{"formula": "MoW3Si8", "sg": "Cmmm", "xc": "r2SCAN meta-GGA", "cell volume V [Å³]": 322.1, "number of formula units Z": 2, "volume per atom [Å³]": 13.42}
{"formula": "AgTi3", "sg": "Pm-3n", "xc": "DFT (PBEsol)", "unit cell volume (8 atoms) [Å³]": 129.7, "volume per atom [Å³]": 16.21}
{"formula": "BaSn2O2(OH)2", "sg": "P21/m", "xc": "r²SCAN+rVV10", "volume of the unit cell [Å³]": 293.4, "number of atoms in the cell": 18, "volume per atom [Å³]": 16.30}
{"formula": "InAg2H5", "sg": "Cmcm", "xc": "DFT (PBEsol)", "conventional cell volume (32 atoms) [Å³]": 367.7}